DFT results

CsUO3F (P21/m) (at 300 K) was studied in r²SCAN, where its a-axis lattice thermal conductivity of a single 100 nm grain equals 0.91 W/(m K), its b-axis lattice thermal conductivity of a single 100 nm grain equals 2.5 W/(m K) and its κ<sub>L</sub> along c in a single 100 nm grain equals 0.70 W/(m K).

Within r²SCAN, the (11-20) wurtzite BeO surface (P6<sub>3</sub>mc) (BeO termination above BeO) is found to have an empty surface state depth below E<sub>C</sub> of 1.73 eV and a direction-averaged surface stress (tensile positive) of -0.8 N/m.